ilmenite-type silver bismuthate by DFT (r2SCAN) -> cell volume (hexagonal axes) 441.6 Å³, number of atoms in the cell 30
Na2S3O10 (C2) by DFT (r2SCAN) -> volume of the conventional unit cell (30 atoms) 512.1 Å³
MgSnO2 (Imma) by rVV10 -> volume of the unit cell 280.5 Å³, number of atoms in the cell 16
BiSc3(BO3)4 (R32) by DFT (r2SCAN) -> unit cell volume (hexagonal axes, Z = 3) 659.4 Å³
lithium nitrate (R-3c) by DFT (r2SCAN) -> unit cell volume (hexagonal axes, 30 atoms) 283.2 Å³
TbLu3Fe4Si8 (Pmm2) by DFT (r2SCAN) -> unit cell volume (16 atoms) 258.9 Å³
Tl3B3Se10 (P-1) by DFT (r2SCAN) -> unit-cell volume 839.4 Å³, number of formula units Z 2
Li2NdErSe4 (P2/m) by DFT (r2SCAN) -> unit cell volume 190.6 Å³, number of atoms in the cell 8
CaDy2Se4 (P2/m) by r2SCAN+rVV10 -> unit cell volume 195.0 Å³, number of atoms in the cell 7, volume per atom 27.86 Å³
Rb2SrMn4P4 (I4/mmm) by r2SCAN+rVV10 -> cell volume V (22 atoms) 480.7 Å³, volume per atom 21.85 Å³
Sm2In3Sn3 (Pmmm) by r2SCAN+rVV10 -> unit cell volume (8 atoms) 203.0 Å³, volume per atom 25.38 Å³
K3Mn5Al2O14 (Cm) by r2SCAN+rVV10 -> unit cell volume (Z = 2) 621.1 Å³